Calculated properties

r2SCAN+rVV10 gives OsRb2Cl5F (I4mm) a T_N of 28 K, a mean-field critical temperature of 36 K, a Curie–Weiss temperature of -39 K, a magnon bandwidth of 9.7 meV, a maximum magnon velocity of 6.8 km/s and a velocity of the slowest spin waves of 5.0 km/s. DFT-r2SCAN predicts that W4ThNa4O16 (I4_1/a) has an E_form of -2.58 eV/atom. DFT-r2SCAN predicts that Sc2MgSn (P4/mmm) has an E_form of -0.47 eV/atom. DFT-r2SCAN gives the (110) surface of A15 Mo3Si (Pm-3n) (ending in half a plane of Si over Mo) a surface relaxation Δz of the outer Si atoms (relative to the slab center, outward positive) of -0.20 Å.